DFT results

Within MACE-MPA-0 (machine-learned potential), Ni4Co3Pt3 (P3m1) is found to have a min. optical phonon freq. at Γ (imag. as negative) of 21.98 cm⁻¹.

Within r2SCAN+rVV10, cubic Ir(111)/tetragonal NiF2(101) is found to have a minimum atom–atom distance between film and substrate of 2.16 Å and an interfacial dipole shift of -0.21 eV.

Zn2PdF6 (P-31m) was studied in r²SCAN, where its B/G equals 3.03, its longitudinal sound velocity v_L equals 5.22 km/s, its transverse wave speed c_T equals 2.50 km/s, its average acoustic velocity equals 2.81 km/s, its characteristic Debye temperature Θ equals 363 K and its lower limit of lattice thermal conductivity equals 1.1 W/(m·K).

PdFeYSi2 (I-4m2) was studied in r²SCAN, where its Y-site V_zz equals -2.68 ×10²¹ V/m², its asymmetry parameter of the electric field gradient at Y equals 0.01, its Fe-site V_zz equals 2.32 ×10²¹ V/m², its asymmetry parameter of the electric field gradient at Fe equals 0.48, its Pd-site V_zz equals 2.71 ×10²¹ V/m² and its asymmetry parameter of the electric field gradient at Pd equals 0.00.

MoBaTlF6 (P-31c) was studied in r2SCAN+U, where its absolute value of the spin moment μ_S at the Mo site (SOC included) equals 1.74 Bohr magnetons and its spin contribution to the total magnetic moment with SOC equals 3.00 μB per formula unit.

Within r²SCAN, Au6CuPd (P4/mmm) is found to have a Cu-site V_zz of -0.11 ×10²¹ V/m², an asymmetry parameter of the electric field gradient at Cu of 0.00, an absolute value of the nuclear quadrupole coupling constant of copper of 0.603 MHz and a highest Cu NQR frequency of 0.301 MHz.

Within r²SCAN, Ga2Ag2Mg3 (Immm) is found to have an Ag-site V_zz of 4.57 ×10²¹ V/m², an asymmetry parameter of the electric field gradient at Ag of 0.80, a Ga-site V_zz of 7.90 ×10²¹ V/m², an asymmetry parameter of the electric field gradient at Ga of 0.04, an absolute value of the nuclear quadrupole coupling constant of gallium of 32.7 MHz and a highest Ga NQR frequency of 16.3 MHz.

Within r²SCAN, a sheet of Cu2MoSe4 (I-42m) (3 layers) is found to have a calculated electronic band gap of 1.1 eV.

ScK2P2S7 (P-1) was studied in r2SCAN+rVV10, where its number of 3p electrons per potassium atom in filled states equals 6.0, its occupied K 3p band center relative to the valence band maximum equals -12.82 eV, its number of 3d electrons per scandium atom in filled states equals 1.6, its number of 3p electrons per phosphorus atom in filled states equals 2.9, its number of 3p electrons per sulfur atom in filled states equals 4.7 and its occupied S 3p band center relative to the valence band maximum equals -2.11 eV.

Within r²SCAN, InMgY (P63/mmc) is found to have a ⟨ε_2^inter⟩ (800–2500 nm) of 24.

ScYTeO6 (P-31c) was studied in r²SCAN, where its number of 5p electrons per tellurium atom in filled states equals 1.2, its occupied Te 5p band center relative to the valence band maximum equals -4.89 eV, its number of 2p electrons per oxygen atom in filled states equals 5.0 and its occupied O 2p band center relative to the valence band maximum equals -1.91 eV.

Within r2SCAN+rVV10 with HSE06 band edges, rhombohedral B6P(0001) on cubic HfO2(111) is found to have a valence band offset ΔE_v (positive if lower in HfO2) of 1.96 eV and a conduction band offset ΔE_c (positive if lower in HfO2) of -0.27 eV.